{"compound": "epsilon-Hf3N2", "method": "HSE06+D3(BJ)", "lowest Γ-point phonon frequency excluding acoustic modes (imaginary reported as negative) [cm-1]": 103.5}
{"compound": "ScAlN2", "space_group": "R-3m", "system": "at 5 GPa", "method": "GAM", "lowest Γ-point phonon frequency excluding acoustic modes (imaginary reported as negative) [cm-1]": 192.6}
{"compound": "Nb2CuGe", "space_group": "P4/mmm", "method": "PBEsol", "lowest Γ-point phonon frequency excluding acoustic modes (imaginary reported as negative) [cm-1]": 123.3}
{"compound": "YAlF6", "space_group": "Fm-3m", "method": "PET-OMat-S (machine-learned potential)", "lowest Γ-point phonon frequency excluding acoustic modes (imaginary reported as negative) [cm-1]": 57.15}
{"compound": "GeS2", "space_group": "P3121", "system": "+0.75% biaxial strain in the (0001) plane", "method": "optB88-vdW", "lowest Γ-point phonon frequency excluding acoustic modes (imaginary reported as negative) [cm-1]": 51.79}
{"compound": "Zr2InC", "space_group": "R-3m", "method": "PBEsol", "lowest Γ-point phonon frequency excluding acoustic modes (imaginary reported as negative) [cm-1]": 88.99, "phonon-limited basal-plane resistivity at 300 K [μΩ·cm]": 11.91, "phonon resistivity ρph parallel to c at T = 300 K [μΩ·cm]": 42.35, "λ": 0.207, "conduction-electron mean free path at 300 K [nm]": 12.85}
{"compound": "ordered Hf1.5Ti0.5Pd", "space_group": "P4mm", "system": "-1.6% biaxial strain in the (001) plane", "method": "r²SCAN", "lowest Γ-point phonon frequency excluding acoustic modes (imaginary reported as negative) [cm-1]": 61.79}
{"compound": "Ba2PbF6", "space_group": "Immm", "system": "+0.8% biaxial strain in the (010) plane", "method": "HSE06", "lowest Γ-point phonon frequency excluding acoustic modes (imaginary reported as negative) [cm-1]": -40.82}